First-principles data

Calculations on BaCaSn2O6 [Fm-3m] with SevenNet-0 (machine-learned potential) yield a conventional cell volume of 563.8 Å³ and a number of atoms in the cell of 40.

Calculations on trigonal AlBN₂ [P3m1] with TM yield a conventional cell volume (Z = 1) of 32.78 Å³ and a volume per atom of 8.195 Å³.

Calculations on tetragonal TaPt₂Ag [I4/mmm] with r2SCAN yield a conventional cell volume of 127.1 Å³ and a number of atoms in the cell of 8.

Calculations on monoclinic MgPb₄Te₂S₂Se [C2/m] with PET-OMAD-S (machine-learned potential) yield a conventional cell volume of 550.8 Å³ and a number of formula units Z of 2.

Calculations on TaNi2Ga [Fm-3m] with LDA yield a conventional cell volume (16 atoms) of 200.2 Å³.

Calculations on orthorhombic cadmium thioindate [Fmm2] with r2SCAN yield a conventional cell volume of 726.1 Å³ and a number of formula units Z of 4.

With PBEsol, we obtain for trigonal ScGaN₂ [P3m1] a conventional cell volume of 51.15 Å³, a number of formula units Z of 1 and a volume per atom of 12.79 Å³.

Calculations on monoclinic NaNiSe₂ [C2/c] with PET-OMat-S (machine-learned potential) (remark: doubtful: it relaxed to a cell whose proportions differ from the given one's by over 8%) yield a conventional cell volume of 344.7 Å³, a number of formula units Z of 4 and a volume per atom of 21.54 Å³.

Calculations on cubic BaCaTi₂O₆ [Fm3̄m] with PET-OMAD-S (machine-learned potential) yield a conventional cell volume of 478.9 Å³ and a number of formula units Z of 4.

Calculations on tetragonal Cd₃S₂Se [I4̄m2] with PBE+D3(BJ) yield a conventional cell volume (Z = 2) of 317.7 Å³.

Calculations on BaPbHf2O6 [Amm2] with PBEsol yield a conventional cell volume (20 atoms) of 283.1 Å³.

With MACE-MPA-0 (a learned potential that was trained on PBE), at its own relaxed structure and not DFT's, we obtain for tetragonal TiAu₂ [I4/mmm] a conventional cell volume (Z = 2) of 103.3 Å³.